Calculated properties

molybdenite (MoS2) (P6_3/mmc)
functional: G0W0 from r²SCAN (with r²SCAN's spin-orbit coupling added)
calculated least direct gap by G0W0 with spin-orbit coupling: 2.01 eV
calculated excess of the least direct gap over the band gap by G0W0 with spin-orbit coupling: 0.60 eV

Zn2GeSiN4 (P2_1)
functional: G0W0 from r²SCAN (with r²SCAN's spin-orbit coupling added)
calculated least direct gap by G0W0 with spin-orbit coupling: 4.49 eV
calculated excess of the least direct gap over the band gap by G0W0 with spin-orbit coupling: 0.00 eV

BiAcO4 (Cmc2_1)
functional: G0W0 from r²SCAN (with r²SCAN's spin-orbit coupling added)
calculated least direct gap by G0W0 with spin-orbit coupling: 2.50 eV
calculated excess of the least direct gap over the band gap by G0W0 with spin-orbit coupling: 0.08 eV